At the r2SCAN+rVV10 level, C4H12Si (Pnma, orthorhombic) shows a bulk modulus divided by modulus of rigidity of 1.61, a longitudinal acoustic velocity of 3.52 km s⁻¹, a shear wave velocity of 2.05 km s⁻¹, a mean sound velocity v_m of 2.27 km s⁻¹, a Debye temperature (Θ_D) of 324 K and a κ_min of 0.97 W m-1 K-1. At the r2SCAN+rVV10 level, Sr3Au2Zn2Sb4 (strontium gold zinc antimonide) (P-3m1, trigonal) (remark: metallic, and in good metals electrons carry most of the heat) shows a bulk modulus divided by modulus of rigidity of 1.97, a longitudinal acoustic velocity of 3.59 km s⁻¹, a shear wave velocity of 1.98 km s⁻¹, a mean sound velocity v_m of 2.20 km s⁻¹, a Debye temperature (Θ_D) of 217 K and a κ_min of 0.46 W m-1 K-1. According to r2SCAN+rVV10, KNa4GeAs3 (Pnma, orthorhombic) has a bulk modulus divided by modulus of rigidity of 2.13, a longitudinal acoustic velocity of 3.81 km s⁻¹, a shear wave velocity of 2.05 km s⁻¹, a mean sound velocity v_m of 2.29 km s⁻¹, a Debye temperature (Θ_D) of 230 K and a κ_min of 0.50 W m-1 K-1. At the r²SCAN level, ErMoC2 (erbium molybdenum carbide) (Pnma, orthorhombic) (remark: metallic, and in good metals electrons carry most of the heat) shows a bulk modulus divided by modulus of rigidity of 1.81, a longitudinal acoustic velocity of 6.28 km s⁻¹, a shear wave velocity of 3.54 km s⁻¹, a mean sound velocity v_m of 3.94 km s⁻¹, a Debye temperature (Θ_D) of 503 K and a κ_min of 1.4 W m-1 K-1. At the r2SCAN+rVV10 level, C10H8N2O7P2Sn3 (P-1) shows a bulk modulus divided by modulus of rigidity of 1.61, a longitudinal acoustic velocity of 3.38 km s⁻¹, a shear wave velocity of 1.97 km s⁻¹, a mean sound velocity v_m of 2.18 km s⁻¹, a Debye temperature (Θ_D) of 282 K and a κ_min of 0.77 W m-1 K-1. At the r2SCAN+rVV10 level, BaSnBi2 intermetallic (Cmcm, orthorhombic) (remark: metallic, and in good metals electrons carry most of the heat) shows a bulk modulus divided by modulus of rigidity of 4.31, a longitudinal acoustic velocity of 2.50 km s⁻¹, a shear wave velocity of 1.05 km s⁻¹, a mean sound velocity v_m of 1.19 km s⁻¹, a Debye temperature (Θ_D) of 109 K and a κ_min of 0.24 W m-1 K-1. At the r²SCAN level, Ba7Ge6 (barium germanide) (Pnma, orthorhombic) (remark: metallic, and in good metals electrons carry most of the heat) shows a bulk modulus divided by modulus of rigidity of 1.56, a longitudinal acoustic velocity of 3.18 km s⁻¹, a shear wave velocity of 1.87 km s⁻¹, a mean sound velocity v_m of 2.07 km s⁻¹, a Debye temperature (Θ_D) of 188 K and a κ_min of 0.36 W m-1 K-1. At the r²SCAN level, Pd2ZnAl2 intermetallic (P-3m1, trigonal) (remark: metallic, and in good metals electrons carry most of the heat) shows a bulk modulus divided by modulus of rigidity of 2.56, a longitudinal acoustic velocity of 5.44 km s⁻¹, a shear wave velocity of 2.76 km s⁻¹, a mean sound velocity v_m of 3.09 km s⁻¹, a Debye temperature (Θ_D) of 366 K and a κ_min of 0.97 W m-1 K-1.